First-principles data

At the DFT (r2SCAN) level, ZrTa4Nb5 (P4/mmm) shows an imaginary dielectric function ε_2 (interband only) at 3 eV of 17 and an imaginary dielectric function ε_2 (interband only) at 5 eV of 18.
At the DFT (r2SCAN) level, La2YNi2B2N3 (I4/mmm) shows an imaginary dielectric function ε_2 (interband only) at 3 eV of 8.0 and an imaginary dielectric function ε_2 (interband only) at 5 eV of 5.5.
At the DFT (r2SCAN) level, AuIn5 (C2/m) shows an imaginary dielectric function ε_2 (interband only) at 0.5 eV of 119, an imaginary dielectric function ε_2 (interband only) at 0.75 eV of 91, an imaginary dielectric function ε_2 (interband only) at 1 eV of 63, an imaginary dielectric function ε_2 (interband only) at 1.25 eV of 50, an imaginary dielectric function ε_2 (interband only) at 1.5 eV of 43 and an imaginary dielectric function ε_2 (interband only) at 2 eV of 20.
According to DFT (r2SCAN), La2Pd6As3 (P-62m) has an imaginary dielectric function ε_2 (interband only) at 0.5 eV of 71, an imaginary dielectric function ε_2 (interband only) at 0.75 eV of 34, an imaginary dielectric function ε_2 (interband only) at 1 eV of 28, an imaginary dielectric function ε_2 (interband only) at 1.25 eV of 31, an imaginary dielectric function ε_2 (interband only) at 1.5 eV of 22 and an imaginary dielectric function ε_2 (interband only) at 2 eV of 20.
According to DFT (r2SCAN), Mg6Au5As (Immm) has an imaginary dielectric function ε_2 (interband only) at 3 eV of 6.1 and an imaginary dielectric function ε_2 (interband only) at 5 eV of 3.6.
According to DFT (r2SCAN), Ti2Cd (I4/mmm) has an imaginary dielectric function ε_2 (interband only) at 0.5 eV of 43, an imaginary dielectric function ε_2 (interband only) at 0.75 eV of 48, an imaginary dielectric function ε_2 (interband only) at 1 eV of 41, an imaginary dielectric function ε_2 (interband only) at 1.25 eV of 39, an imaginary dielectric function ε_2 (interband only) at 1.5 eV of 36 and an imaginary dielectric function ε_2 (interband only) at 2 eV of 23.
According to DFT (r2SCAN), Zr12ZnIn3 (P4/mmm) has an imaginary dielectric function ε_2 (interband only) at 0.5 eV of 64, an imaginary dielectric function ε_2 (interband only) at 0.75 eV of 67, an imaginary dielectric function ε_2 (interband only) at 1 eV of 50, an imaginary dielectric function ε_2 (interband only) at 1.25 eV of 42, an imaginary dielectric function ε_2 (interband only) at 1.5 eV of 30 and an imaginary dielectric function ε_2 (interband only) at 2 eV of 22.
According to DFT (r2SCAN), NaCu4S4 (P-3m1) has an imaginary dielectric function ε_2 (interband only) at 3 eV of 4.9 and an imaginary dielectric function ε_2 (interband only) at 5 eV of 7.4.
At the DFT (r2SCAN) level, CoRh2 (P4/nmm) shows an imaginary dielectric function ε_2 (interband only) at 0.5 eV of 188, an imaginary dielectric function ε_2 (interband only) at 0.75 eV of 105, an imaginary dielectric function ε_2 (interband only) at 1 eV of 70, an imaginary dielectric function ε_2 (interband only) at 1.25 eV of 56, an imaginary dielectric function ε_2 (interband only) at 1.5 eV of 44 and an imaginary dielectric function ε_2 (interband only) at 2 eV of 29.
According to DFT (r2SCAN), LaYGa2Al2 (P-3m1) has an imaginary dielectric function ε_2 (interband only) at 0.5 eV of 14, an imaginary dielectric function ε_2 (interband only) at 0.75 eV of 8.8, an imaginary dielectric function ε_2 (interband only) at 1 eV of 13, an imaginary dielectric function ε_2 (interband only) at 1.25 eV of 21, an imaginary dielectric function ε_2 (interband only) at 1.5 eV of 25 and an imaginary dielectric function ε_2 (interband only) at 2 eV of 11.
According to DFT (r2SCAN), CuAg5 (Cm) has an imaginary dielectric function ε_2 (interband only) at 0.5 eV of 16, an imaginary dielectric function ε_2 (interband only) at 0.75 eV of 4.0, an imaginary dielectric function ε_2 (interband only) at 1 eV of 1.8, an imaginary dielectric function ε_2 (interband only) at 1.25 eV of 1.4, an imaginary dielectric function ε_2 (interband only) at 1.5 eV of 1.7 and an imaginary dielectric function ε_2 (interband only) at 2 eV of 2.6.
At the DFT (r2SCAN) level, Nb4FeP (P4/mcc) shows an imaginary dielectric function ε_2 (interband only) at 0.5 eV of 93, an imaginary dielectric function ε_2 (interband only) at 0.75 eV of 58, an imaginary dielectric function ε_2 (interband only) at 1 eV of 48, an imaginary dielectric function ε_2 (interband only) at 1.25 eV of 43, an imaginary dielectric function ε_2 (interband only) at 1.5 eV of 36 and an imaginary dielectric function ε_2 (interband only) at 2 eV of 31.
According to DFT (r2SCAN), ZnCrN2 (I-42d) has an imaginary dielectric function ε_2 (interband only) at 3 eV of 4.0 and an imaginary dielectric function ε_2 (interband only) at 5 eV of 9.3.
At the DFT (r2SCAN) level, Ba2SrPd4Sn3 (P-4m2) shows an imaginary dielectric function ε_2 (interband only) at 0.5 eV of 74, an imaginary dielectric function ε_2 (interband only) at 0.75 eV of 36, an imaginary dielectric function ε_2 (interband only) at 1 eV of 25, an imaginary dielectric function ε_2 (interband only) at 1.25 eV of 20, an imaginary dielectric function ε_2 (interband only) at 1.5 eV of 17 and an imaginary dielectric function ε_2 (interband only) at 2 eV of 8.8.
According to DFT (r2SCAN), Sr2CaPd6Pt3 (R-3m) has an imaginary dielectric function ε_2 (interband only) at 0.5 eV of 47, an imaginary dielectric function ε_2 (interband only) at 0.75 eV of 43, an imaginary dielectric function ε_2 (interband only) at 1 eV of 51, an imaginary dielectric function ε_2 (interband only) at 1.25 eV of 42, an imaginary dielectric function ε_2 (interband only) at 1.5 eV of 26 and an imaginary dielectric function ε_2 (interband only) at 2 eV of 19.
At the DFT (r2SCAN) level, TiNi5Zn2 (I4/mmm) shows an imaginary dielectric function ε_2 (interband only) at 0.5 eV of 60, an imaginary dielectric function ε_2 (interband only) at 0.75 eV of 40, an imaginary dielectric function ε_2 (interband only) at 1 eV of 35, an imaginary dielectric function ε_2 (interband only) at 1.25 eV of 40, an imaginary dielectric function ε_2 (interband only) at 1.5 eV of 37 and an imaginary dielectric function ε_2 (interband only) at 2 eV of 34.
According to DFT (r2SCAN), Zr4GeP (P4/mcc) has an imaginary dielectric function ε_2 (interband only) at 0.5 eV of 56, an imaginary dielectric function ε_2 (interband only) at 0.75 eV of 35, an imaginary dielectric function ε_2 (interband only) at 1 eV of 34, an imaginary dielectric function ε_2 (interband only) at 1.25 eV of 30, an imaginary dielectric function ε_2 (interband only) at 1.5 eV of 27 and an imaginary dielectric function ε_2 (interband only) at 2 eV of 19.
At the DFT (r2SCAN) level, Sc4Cu3Ag (P4/mmm) shows an imaginary dielectric function ε_2 (interband only) at 0.5 eV of 83, an imaginary dielectric function ε_2 (interband only) at 0.75 eV of 30, an imaginary dielectric function ε_2 (interband only) at 1 eV of 12, an imaginary dielectric function ε_2 (interband only) at 1.25 eV of 7.7, an imaginary dielectric function ε_2 (interband only) at 1.5 eV of 6.7 and an imaginary dielectric function ε_2 (interband only) at 2 eV of 6.7.
At the DFT (r2SCAN) level, La4Ni3Si (Pmm2) shows an imaginary dielectric function ε_2 (interband only) at 3 eV of 14 and an imaginary dielectric function ε_2 (interband only) at 5 eV of 6.9.
At the DFT (r2SCAN) level, Y2Pt4GaGe3 (P-4m2) shows an imaginary dielectric function ε_2 (interband only) at 3 eV of 8.9 and an imaginary dielectric function ε_2 (interband only) at 5 eV of 8.0.
According to DFT (r2SCAN), Sr2PtZn6 (P-3m1) has an imaginary dielectric function ε_2 (interband only) at 0.5 eV of 114, an imaginary dielectric function ε_2 (interband only) at 0.75 eV of 61, an imaginary dielectric function ε_2 (interband only) at 1 eV of 42, an imaginary dielectric function ε_2 (interband only) at 1.25 eV of 29, an imaginary dielectric function ε_2 (interband only) at 1.5 eV of 27 and an imaginary dielectric function ε_2 (interband only) at 2 eV of 16.
At the DFT (r2SCAN) level, Ca2In3Ga (P3m1) shows an imaginary dielectric function ε_2 (interband only) at 0.5 eV of 9.0, an imaginary dielectric function ε_2 (interband only) at 0.75 eV of 8.7, an imaginary dielectric function ε_2 (interband only) at 1 eV of 9.2, an imaginary dielectric function ε_2 (interband only) at 1.25 eV of 18, an imaginary dielectric function ε_2 (interband only) at 1.5 eV of 24 and an imaginary dielectric function ε_2 (interband only) at 2 eV of 59.
At the DFT (r2SCAN) level, SrYAuSi3 (Fmmm) shows an imaginary dielectric function ε_2 (interband only) at 0.5 eV of 15, an imaginary dielectric function ε_2 (interband only) at 0.75 eV of 16, an imaginary dielectric function ε_2 (interband only) at 1 eV of 17, an imaginary dielectric function ε_2 (interband only) at 1.25 eV of 13, an imaginary dielectric function ε_2 (interband only) at 1.5 eV of 14 and an imaginary dielectric function ε_2 (interband only) at 2 eV of 15.
At the DFT (r2SCAN) level, Ag4Zn15Al (P4/mmm) shows an imaginary dielectric function ε_2 (interband only) at 3 eV of 8.1 and an imaginary dielectric function ε_2 (interband only) at 5 eV of 2.3.